Calculated properties

[HSE06] orthorhombic Cd2Ba [Imma, orthorhombic]: density of states within about 0.2 eV of the Fermi energy = 0.613 states/eV per atom